DFT results

BaIn2O4 [Pnma, orthorhombic], holes
functional: r2SCAN + SOC
Seebeck coefficient α for a doping density of 1e+18/cm³ at 900 K: 874 uV/K
Seebeck coefficient α for a doping density of 1e+19/cm³ at 900 K: 675 uV/K
Seebeck coefficient α for a doping density of 1e+20/cm³ at 900 K: 477 uV/K
Seebeck coefficient α for a doping density of 1e+21/cm³ at 900 K: 279 uV/K

Pr2O2Te [I4/mmm, tetragonal], holes
functional: r2SCAN + SOC
Seebeck coefficient α for a doping density of 1e+18/cm³ at 900 K: 762 uV/K
Seebeck coefficient α for a doping density of 1e+19/cm³ at 900 K: 564 uV/K
Seebeck coefficient α for a doping density of 1e+20/cm³ at 900 K: 366 uV/K
Seebeck coefficient α for a doping density of 1e+21/cm³ at 900 K: 172 uV/K

ST12 Ge, holes
functional: HSE06 + SOC
Seebeck coefficient α for a doping density of 1e+18/cm³ at 900 K: 507 uV/K
Seebeck coefficient α for a doping density of 1e+19/cm³ at 900 K: 490 uV/K
Seebeck coefficient α for a doping density of 1e+20/cm³ at 900 K: 298 uV/K
Seebeck coefficient α for a doping density of 1e+21/cm³ at 900 K: 126 uV/K

HfGe2O6 [C2/c, monoclinic], electrons
functional: r2SCAN + SOC
Seebeck coefficient α for a doping density of 1e+18/cm³ at 900 K: -572 uV/K
Seebeck coefficient α for a doping density of 1e+19/cm³ at 900 K: -375 uV/K
Seebeck coefficient α for a doping density of 1e+20/cm³ at 900 K: -191 uV/K
Seebeck coefficient α for a doping density of 1e+21/cm³ at 900 K: -67 uV/K

Ba2Si [Pnma, orthorhombic], holes
functional: r2SCAN + SOC
remark: The undoped crystal's own electrons and holes change the coefficient by 10 μV/K or more up to 10¹⁸ per cm³ at 300 K, up to 10¹⁹ at 600 K and up to 10²⁰ at 900 K, and the second set's often at heavier doping and lower temperature too. Those values, of which some even have their sign reversed, hang on the gap, and on giving electrons and holes the same relaxation time. r2SCAN usually makes a gap too narrow. HSE06 gives these bands a gap of 0.32 eV
Seebeck coefficient α for a doping density of 1e+20/cm³ at 900 K: 202 uV/K
Seebeck coefficient α for a doping density of 1e+21/cm³ at 900 K: 134 uV/K

LaAs2P3 [P21/m, monoclinic], holes
functional: HSE06 + SOC
Seebeck coefficient α for a doping density of 1e+19/cm³ at 900 K: 18 uV/K
Seebeck coefficient α for a doping density of 1e+20/cm³ at 900 K: 139 uV/K
Seebeck coefficient α for a doping density of 1e+21/cm³ at 900 K: 70 uV/K

Ca6HfS8 [Fm-3m, cubic], electrons
functional: r2SCAN + SOC
Seebeck coefficient α for a doping density of 1e+18/cm³ at 900 K: -684 uV/K
Seebeck coefficient α for a doping density of 1e+19/cm³ at 900 K: -486 uV/K
Seebeck coefficient α for a doping density of 1e+20/cm³ at 900 K: -292 uV/K
Seebeck coefficient α for a doping density of 1e+21/cm³ at 900 K: -120 uV/K

BaIr2B2 [I4/mmm, tetragonal], electrons
functional: HSE06 + SOC
Seebeck coefficient α for a doping density of 1e+18/cm³ at 900 K: 8 uV/K
Seebeck coefficient α for a doping density of 1e+19/cm³ at 900 K: 8 uV/K
Seebeck coefficient α for a doping density of 1e+20/cm³ at 900 K: 8 uV/K
Seebeck coefficient α for a doping density of 1e+21/cm³ at 900 K: 4 uV/K

cubic perovskite CsYbF3, holes
functional: r2SCAN + SOC
remark: The undoped crystal's own electrons and holes change the coefficient by 10 μV/K or more up to 10²¹ per cm³ at 300 K, up to 10²¹ at 600 K and up to 10²¹ at 900 K, and the second set's often at heavier doping and lower temperature too. Those values, of which some even have their sign reversed, hang on the gap, and on giving electrons and holes the same relaxation time. r2SCAN can close a real gap. HSE06 gives these bands a gap of 1.18 eV; The holes are so heavy that they may hop rather than move in bands, which the calculation assumes
Seebeck coefficient α for a doping density of 1e+18/cm³ at 900 K: -41 uV/K
Seebeck coefficient α for a doping density of 1e+19/cm³ at 900 K: -42 uV/K
Seebeck coefficient α for a doping density of 1e+20/cm³ at 900 K: -42 uV/K
Seebeck coefficient α for a doping density of 1e+21/cm³ at 900 K: -45 uV/K

Sr2ScAlSe5 [Cmc21], electrons
functional: HSE06 + SOC
Seebeck coefficient α for a doping density of 1e+18/cm³ at 900 K: -589 uV/K
Seebeck coefficient α for a doping density of 1e+19/cm³ at 900 K: -391 uV/K
Seebeck coefficient α for a doping density of 1e+20/cm³ at 900 K: -201 uV/K
Seebeck coefficient α for a doping density of 1e+21/cm³ at 900 K: -49 uV/K

antiperovskite Li3OBr [Pm-3m], holes
functional: HSE06 + SOC
Seebeck coefficient α for a doping density of 1e+18/cm³ at 900 K: 856 uV/K
Seebeck coefficient α for a doping density of 1e+19/cm³ at 900 K: 658 uV/K
Seebeck coefficient α for a doping density of 1e+20/cm³ at 900 K: 460 uV/K
Seebeck coefficient α for a doping density of 1e+21/cm³ at 900 K: 269 uV/K

Cs2TeO3 [P321, trigonal], electrons
functional: HSE06 + SOC
Seebeck coefficient α for a doping density of 1e+18/cm³ at 900 K: -748 uV/K
Seebeck coefficient α for a doping density of 1e+19/cm³ at 900 K: -549 uV/K
Seebeck coefficient α for a doping density of 1e+20/cm³ at 900 K: -352 uV/K
Seebeck coefficient α for a doping density of 1e+21/cm³ at 900 K: -159 uV/K

KOH [P21/c], holes
functional: HSE06 + SOC
Seebeck coefficient α for a doping density of 1e+18/cm³ at 900 K: 778 uV/K
Seebeck coefficient α for a doping density of 1e+19/cm³ at 900 K: 580 uV/K
Seebeck coefficient α for a doping density of 1e+20/cm³ at 900 K: 382 uV/K
Seebeck coefficient α for a doping density of 1e+21/cm³ at 900 K: 187 uV/K

MgTi2O5 [Cmc21, orthorhombic], electrons
functional: HSE06 + SOC
Seebeck coefficient α for a doping density of 1e+18/cm³ at 900 K: -786 uV/K
Seebeck coefficient α for a doping density of 1e+19/cm³ at 900 K: -587 uV/K
Seebeck coefficient α for a doping density of 1e+20/cm³ at 900 K: -389 uV/K
Seebeck coefficient α for a doping density of 1e+21/cm³ at 900 K: -195 uV/K

BiPO4 [P21/m], holes
functional: r2SCAN + SOC
Seebeck coefficient α for a doping density of 1e+18/cm³ at 900 K: 756 uV/K
Seebeck coefficient α for a doping density of 1e+19/cm³ at 900 K: 558 uV/K
Seebeck coefficient α for a doping density of 1e+20/cm³ at 900 K: 363 uV/K
Seebeck coefficient α for a doping density of 1e+21/cm³ at 900 K: 186 uV/K

AlRhF6 [R-3, rhombohedral], holes
functional: HSE06 + SOC
remark: The holes are so heavy that they may hop rather than move in bands, which the calculation assumes
Seebeck coefficient α for a doping density of 1e+18/cm³ at 900 K: 886 uV/K
Seebeck coefficient α for a doping density of 1e+19/cm³ at 900 K: 687 uV/K
Seebeck coefficient α for a doping density of 1e+20/cm³ at 900 K: 489 uV/K
Seebeck coefficient α for a doping density of 1e+21/cm³ at 900 K: 289 uV/K